| compound | space group | system | method | remark | result |
|---|---|---|---|---|---|
| trigonal BaSr2Ti3O9 | P-3m1, #164 | +0.8% biaxial strain in the (0001) plane | SevenNet-l3i5 (machine-learned potential) | - | strain energy 1.635 meV per atom; average in-plane stress (σ_xx + σ_yy)/2 (tensile > 0) 2.610 GPa |
| KNaBa2Br6 | R3 | +1.5% biaxial strain in the (0001) plane, other dimensions held | optPBE-vdW | - | strain energy 1.922 meV per atom; average in-plane stress (σ_xx + σ_yy)/2 (tensile > 0) 0.539 GPa |
| tetragonal Ru3Pt2NiAl2 | P4/mmm, #123 | +5.4% shear strain between [001] and [110] | PET-MAD-S 1.6 (machine-learned potential) | - | strain energy 20.31 meV per atom; shear stress 9.001 GPa |
| tetragonal AgBiOSe | P4/nmm, #129 | -1.5% biaxial strain in the (110) plane | r²SCAN | - | strain energy 4.156 meV per atom; average in-plane stress (σ_xx + σ_yy)/2 (tensile > 0) -2.386 GPa |
| Cr2S3Se | P3m1 | -0.5% biaxial strain in the (0001) plane | PET-OMat-S+D3(BJ) (machine-learned potential) | - | strain energy 0.609 meV per atom; average in-plane stress (σ_xx + σ_yy)/2 (tensile > 0) -1.245 GPa |
| trigonal SrMg2H6 | P-31m, #162 | -2.25% biaxial strain in the (11-20) plane | LDA | - | strain energy 2.565 meV per atom; average in-plane stress (σ_xx + σ_yy)/2 (tensile > 0) -1.519 GPa |
| trigonal Ta2TiSi3C6 | P3m1, #156 | +3% biaxial strain in the (11-20) plane, other dimensions held | r²SCAN | - | strain energy 31.74 meV per atom; average in-plane stress (σ_xx + σ_yy)/2 (tensile > 0) 13.26 GPa |
| MgBe2SeS2 | Cc | -1.2% uniaxial strain along [001] | CHGNet 0.3.0+D3(BJ) (machine-learned potential) | - | strain energy 0.487 meV per atom; uniaxial tensile stress (negative in compression) -0.799 GPa |
| tetragonal La2AsN | P4/mmm, #123 | +1.2% uniaxial strain along [110] | r²SCAN | - | strain energy 1.723 meV per atom; uniaxial tensile stress (negative in compression) 1.875 GPa |
| orthorhombic Ti3TaCo4Al4 | Pmm2, #25 | +1% biaxial strain in the (001) plane | PET-OMat-S (machine-learned potential) | - | strain energy 1.368 meV per atom; average in-plane stress (σ_xx + σ_yy)/2 (tensile > 0) 1.633 GPa |
| tetragonal CsCuC2 | P42/mmc, #131 | -0.75% uniaxial strain along [110] | PET-OMAD-S (machine-learned potential) | - | strain energy 0.048 meV per atom; uniaxial tensile stress (negative in compression) -0.055 GPa |
| cinnabar CdTe | - | +1.2% shear strain between [11-20] and [0001] | Stillinger-Weber (force field) | - | strain energy 0.048 meV per atom; shear stress 0.039 GPa |
| Pd2In3 | P-3m1 | -0.8% biaxial strain in the (0001) plane | PBEsol | doubtful: the k-mesh, or the interpolation on it, may be too coarse | strain energy 1.209 meV per atom; average in-plane stress (σ_xx + σ_yy)/2 (tensile > 0) -1.411 GPa |
| trigonal SrGaSiH | P3m1, #156 | +1.2% biaxial strain in the (10-10) plane | r²SCAN | - | strain energy 1.955 meV per atom; average in-plane stress (σ_xx + σ_yy)/2 (tensile > 0) 1.396 GPa |
| orthorhombic Ge4SPoTe2 | Fmm2, #42 | +0.8% biaxial strain in the (001) plane | r²SCAN | - | strain energy 0.789 meV per atom; average in-plane stress (σ_xx + σ_yy)/2 (tensile > 0) 0.655 GPa |
| Sr4Te3S | Pm-3m | -1% uniaxial strain along [001] | r²SCAN | - | strain energy 1.014 meV per atom; uniaxial tensile stress (negative in compression) -0.908 GPa |
| tetragonal TaP | I41md, #109 | -3.6% uniaxial strain along [001] | r²SCAN | - | strain energy 15.80 meV per atom; uniaxial tensile stress (negative in compression) -9.224 GPa |
| tetragonal TaGeNi12Ga2 | I4/mmm, #139 | -1.5% biaxial strain in the (001) plane | PET-MAD-S 1.6 (machine-learned potential) | - | strain energy 4.472 meV per atom; average in-plane stress (σ_xx + σ_yy)/2 (tensile > 0) -4.377 GPa |
| orthorhombic Li3Sc3Ag3Al2Ga | Imm2, #44 | -1% biaxial strain in the (001) plane | r2SCAN+D3(BJ)-ATM | - | strain energy 1.223 meV per atom; average in-plane stress (σ_xx + σ_yy)/2 (tensile > 0) -1.196 GPa |
| Cd2Hg4S3Se3 | Cm | -1.6% biaxial strain in the (100) plane | PBEsol | - | strain energy 1.974 meV per atom; average in-plane stress (σ_xx + σ_yy)/2 (tensile > 0) -0.705 GPa |
| wurtzite CdS | P63mc | +2% uniaxial strain along [0001], other dimensions held | MACE-MPA-0 (machine-learned potential) | - | strain energy 2.835 meV per atom; uniaxial tensile stress (negative in compression) 1.715 GPa |
| rhombohedral ordered ZnS0.75Te0.25 | R3m, #160 | -3% uniaxial strain along [0001] | vdW-DF3-opt2 | - | strain energy 6.556 meV per atom; uniaxial tensile stress (negative in compression) -3.194 GPa |
| orthorhombic HgPb3Se2Te2 | Cmmm, #65 | +1.2% biaxial strain in the (010) plane | PBEsol | doubtful | strain energy 3.461 meV per atom |
| tetragonal Bi2O2Se | I4/mmm, #139 | -1% uniaxial strain along [100] | PBEsol | - | strain energy 0.695 meV per atom; uniaxial tensile stress (negative in compression) -1.218 GPa |
| orthorhombic ordered In0.25Al0.75N | Amm2, #38 | +3% biaxial strain in the (001) plane | PET-OMAD-S (machine-learned potential) | - | strain energy 13.41 meV per atom; average in-plane stress (σ_xx + σ_yy)/2 (tensile > 0) 6.026 GPa |
| orthorhombic InVO4 | Cmcm, #63 | +0.75% biaxial strain in the (100) plane | r²SCAN | - | strain energy 0.565 meV per atom; average in-plane stress (σ_xx + σ_yy)/2 (tensile > 0) 0.886 GPa |
| 1T-PtS2 | - | +1.12% shear strain between [1-100] and [0001] | r2SCAN+D3(BJ) | - | strain energy 0.188 meV per atom; shear stress 0.287 GPa |
| TlSe-type In0.5Ga0.5Te | - | -3% biaxial strain in the (100) plane, other dimensions held | r²SCAN | - | strain energy 12.68 meV per atom; average in-plane stress (σ_xx + σ_yy)/2 (tensile > 0) -2.305 GPa |
| monoclinic HfWO5 | Pm, #6 | +2% biaxial strain in the (001) plane | PET-OMat-S (machine-learned potential) | - | strain energy 13.32 meV per atom; average in-plane stress (σ_xx + σ_yy)/2 (tensile > 0) 7.769 GPa |
| monoclinic ordered Sn0.1Si0.3Ge0.6 | Cm, #8 | +1.12% shear strain between [010] and [100] | SevenNet-0 (machine-learned potential) | - | strain energy 0.184 meV per atom; shear stress 0.221 GPa |
| tetragonal Fr2PdF5 | P4/mmm, #123 | +0.5% biaxial strain in the (001) plane | PET-MAD-S 1.6 (machine-learned potential) | - | strain energy 0.152 meV per atom; average in-plane stress (σ_xx + σ_yy)/2 (tensile > 0) 0.227 GPa |
| orthorhombic ordered Ba0.5Sr0.5Ag2GeSi | Amm2, #38 | +3% biaxial strain in the (001) plane | SevenNet-l3i5 (machine-learned potential) | - | strain energy 6.070 meV per atom; average in-plane stress (σ_xx + σ_yy)/2 (tensile > 0) 1.346 GPa |